Calculated properties

* tetragonal Ba3Sc2O6 (space group No. 139): PBEsol unit cell volume 360.8 Å³, number of formula units Z 2, volume per atom 16.40 Å³
* tetragonal Sr2CaPd4Ge3 (space group No. 115): r2SCAN unit cell volume (10 atoms) 211.0 Å³
* monoclinic ZnCoMnO3 (space group No. 9): r²SCAN+U unit cell volume (24 atoms) 296.4 Å³
* Hf5H4S2 (space group I4/mmm): r2SCAN unit cell volume (22 atoms) 293.7 Å³, volume per atom 13.35 Å³
* tetragonal TbNi4C4 (space group No. 137): PBE unit cell volume 173.0 Å³, number of formula units Z 2, volume per atom 9.610 Å³
* Na3MoO4Cl (space group P4/nmm): PBEsol unit cell volume (Z = 2) 297.5 Å³, volume per atom 16.53 Å³
* PdNO2F6 (space group Cmmm): r²SCAN+D3(BJ) unit cell volume 242.9 Å³, number of atoms in the cell 20
* monoclinic ordered Mg0.5Cd0.5Sb2 (space group No. 5): r²SCAN+rVV10 unit cell volume 1117 Å³, number of atoms in the cell 36